{"compound": "CaMg2As2", "space_group": "P-3m1, trigonal", "system": "selenium at the arsenic position (Se_As), at the chemical potential limit most favorable to the defect", "method": "r2SCAN with HSE06 band edges", "formation energy with Fermi level at valence band top (charge +1) [eV]": -0.78, "formation energy with Fermi level at valence band top (charge 0) [eV]": 1.10}
{"compound": "AlGePo", "space_group": "R-3m, rhombohedral", "method": "DFT-HSE06", "computed least direct gap [eV]": 0.75, "computed band gap with spin-orbit coupling [eV]": 0.45, "density [g/cm³]": 5.52, "energy above competing phases [meV/atom]": -14}
{"compound": "BaPtPuS3", "space_group": "Cmcm", "method": "DFT-r2SCAN", "mean Bader charge (Ba) [e]": 1.47, "mean Bader charge (Pt) [e]": -0.26, "mean Bader charge (Pu) [e]": 1.84, "mean Bader charge (S) [e]": -1.01}
{"compound": "Mo(110) on AlN(11−20) (wurtzite structure)", "method": "r2SCAN+rVV10 with HSE06 band edges", "electron barrier [eV]": 2.58}